## AuSb2 (Pnnm)
HSE06 hybrid DFT results
cell volume (Z = 2): 157.6 Å³

## La3Mg2 (I4/mmm)
r2SCAN meta-GGA results
cell volume: 330.3 Å³
number of atoms in the cell: 10

## cubic RuTa3 (#225)
r²SCAN+SOC results
cell volume (16 atoms): 265.8 Å³
volume per atom: 16.61 Å³

## Gd4CdCoS8 (F-43m)
PBE+U results
cell volume (Z = 4): 1417 Å³

## tetragonal AuY2Mg (#123)
r2SCAN meta-GGA results
cell volume: 100.3 Å³
number of formula units Z: 1

## tetragonal zirconium monotelluride (ZrTe) (#109)
MACE-MPA-0 (machine-learned potential) results
cell volume (8 atoms): 190.2 Å³

## CaRh4Ge2 (P42/mnm)
r2SCAN meta-GGA results
cell volume: 227.5 Å³
number of formula units Z: 2
volume per atom: 16.25 Å³

## SiSn (I-4m2)
GFN1-xTB (tight binding) results
cell volume: 75.63 Å³
number of formula units Z: 2

## tetragonal SnTeS (#105)
rVV10 results
cell volume (Z = 2): 189.8 Å³

## triclinic KMg(CO3)(HCO3)·H2O (#1)
PBE0 results
cell volume: 145.9 Å³
number of atoms in the cell: 14

## tetragonal TaTiSr2O6 (#123)
DFT (PBE) results
cell volume (Z = 1): 129.2 Å³
volume per atom: 12.92 Å³

## monoclinic Ga4Li3RbH4 (#6)
r2SCAN meta-GGA results
cell volume: 219.6 Å³
number of formula units Z: 1
volume per atom: 18.30 Å³

## BaLa4Mg (P4/mmm)
DFT (PBEsol) results
cell volume: 212.7 Å³
number of formula units Z: 1

## orthorhombic IrRu2VO8 (#35)
PET-OMat-S (machine-learned potential) results
cell volume: 256.2 Å³
number of atoms in the cell: 24
volume per atom: 10.68 Å³

## rutile vanadium dioxide (#136)
DFT (PBEsol) results
cell volume (6 atoms): 57.84 Å³
volume per atom: 9.640 Å³

## Sr2CdPAs (P21/m)
r2SCAN meta-GGA results
cell volume (Z = 2): 285.2 Å³

## triclinic SnGaAu (#2)
r2SCAN meta-GGA results
cell volume (6 atoms): 130.0 Å³
volume per atom: 21.67 Å³

## rhombohedral ordered Si2.5Sn0.5C2 (#160)
rev-vdW-DF2 results
cell volume (hexagonal axes, 30 atoms): 401.4 Å³

## Mg2CdSnSe4 (Pmmm)
r2SCAN meta-GGA results
cell volume (Z = 1): 184.9 Å³
volume per atom: 23.11 Å³

## tetragonal ordered SrAu5Al0.5Ga0.5 (#115)
PET-OMat-S (machine-learned potential) results
cell volume (14 atoms): 283.9 Å³

## monoclinic Na2N8H27P3 (#11)
r²SCAN+rVV10 results
cell volume (Z = 2): 753.6 Å³

## orthorhombic SnPb2S4 (#40)
AM05 results
cell volume (Z = 4): 729.5 Å³

## orthorhombic FeSrAsO (#44)
r2SCAN meta-GGA results
cell volume: 847.2 Å³
number of formula units Z: 12

## tetragonal GaInAg2S4 (#121)
r2SCAN meta-GGA results
cell volume: 367.5 Å³
number of formula units Z: 2
volume per atom: 22.97 Å³

## monoclinic Ga3La4Si5 (#8)
HSE06 hybrid DFT results
cell volume (24 atoms): 532.3 Å³

## orthorhombic Ti3O2N2 (#47)
r2SCAN meta-GGA results
cell volume: 72.17 Å³
number of formula units Z: 1

## monoclinic Hg5CdS6 (#5)
DFT-LDA results
remark: doubtful: it relaxed to a cell whose proportions differ from the given one's by over 8%
cell volume (24 atoms): 500.5 Å³

## tetragonal Mn4BaKP4 (#123)
r2SCAN meta-GGA results
cell volume (Z = 1): 210.5 Å³
volume per atom: 21.05 Å³

## monoclinic Al4Mo3B2 (#13)
r2SCAN meta-GGA results
cell volume (Z = 8): 918.0 Å³

## tetragonal AlNi2Mn3 (#123)
r2SCAN meta-GGA results
cell volume: 77.40 Å³
number of atoms in the cell: 6

## monoclinic TlLi2AsSe3S (#8)
DFT (PBEsol) results
cell volume: 377.7 Å³
number of formula units Z: 2

## Ba4Bi3 (I-43d)
r2SCAN meta-GGA results
cell volume (Z = 4): 1214 Å³